Simulation summary

formula	method	unit cell volume [Å³]	number of formula units Z
chalcopyrite BeSiAs$_{2}$	r²SCAN	302.9	4